{"compound": "chalcopyrite zinc germanium phosphide", "space_group": "I-42d", "method": "r2SCAN", "unit cell volume [Å³]": 318.4, "number of atoms in the cell": 16}
{"compound": "BiTeBr", "space_group": "Pnma", "method": "r2SCAN+rVV10", "unit cell volume (Z = 4) [Å³]": 411.8}